barium copper thorium sulfide (Ba2Cu2ThS5) in C2/m, monoclinic
functional: r2SCAN meta-GGA
energy above hull: 0.0 meV/atom
cohesive energy: 5.07 eV/atom
density: 5.49 g/cm³
formation energy with spin-orbit coupling: -1.813 eV/atom

BaBiO3(111) on top of B6As(10-11)
functional: r²SCAN+rVV10
work of separation: 3.32 J/m²
shortest distance across: 1.40 Å
interface dipole: -1.66 eV

ordered CuIn0.0625Al0.9375Se1.5S0.5 in P1, triclinic
functional: HSEsol
calculated band gap with spin-orbit coupling: 2.29 eV
density: 4.65 g/cm³
energy above competing phases: 7 meV/atom

Y-Hg-Cd-Ga compound Y3HgCd3Ga2 in P-62m, hexagonal
functional: r2SCAN meta-GGA
electrons per atom (filled shells, Ga 4s): 1.3
band centre from the Fermi level (filled shells, Ga 4s): -6.23 eV
electrons per atom (filled shells, Ga 4p): 3.0
band centre from the Fermi level (filled shells, Ga 4p): -1.82 eV